Computed values

With r²SCAN+D3(BJ), we obtain for InTeF in #2 a volume of the conventional unit cell (6 atoms) of 152.3 Å³ and a volume per atom of 25.39 Å³.

With r²SCAN+rVV10, we obtain for Tl2GeTeO6 in #146 a volume of the conventional unit cell (hexagonal axes, 30 atoms) of 490.8 Å³.

Calculations on MgInBr3 in #62 with DFT-PBE yield a volume of the conventional unit cell (Z = 4) of 622.2 Å³ and a volume per atom of 31.11 Å³.

Calculations on BaAuIn2Ge in Fmm2 with PET-OMat-S (machine-learned potential) yield a volume of the conventional unit cell of 534.3 Å³, a number of atoms in the cell of 20 and a volume per atom of 26.71 Å³.

With OFR2, we obtain for Cu2Ag2SnSb in #99 a volume of the conventional unit cell of 107.0 Å³ and a number of formula units Z of 1.

Calculations on Pb3SnSe2Te2 in #123 with DFT (r2SCAN) yield a volume of the conventional unit cell (Z = 1) of 253.6 Å³.

With r²SCAN+D3(BJ), we obtain for CsBrF2 in P63/mmc a volume of the conventional unit cell (Z = 2) of 243.7 Å³ and a volume per atom of 30.46 Å³.

With MACE-MPA-0 (machine-learned potential), we obtain for In3AlO in #221 a volume of the conventional unit cell (5 atoms) of 103.7 Å³ and a volume per atom of 20.74 Å³.

With DFT (r2SCAN), we obtain for CuAlSiSe4 in I-4 a volume of the conventional unit cell of 318.1 Å³ and a number of atoms in the cell of 14.

Calculations on Y3MgRhIr2In2 in Amm2 with DFT (r2SCAN) yield a volume of the conventional unit cell (18 atoms) of 377.3 Å³.

Calculations on NaLaZr2O6 in #44 with SevenNet-0+D3(BJ) (machine-learned potential) yield a volume of the conventional unit cell of 273.3 Å³, a number of atoms in the cell of 20 and a volume per atom of 13.66 Å³.

With DFT (r2SCAN), we obtain for Sr2PdCu in #11 a volume of the conventional unit cell of 221.9 Å³ and a number of atoms in the cell of 8.